{"formula": "Hg3BeS4", "sg": "I-42m", "xc": "r²SCAN", "weight loss as sulfur in the first decomposition step [%]": 13.0}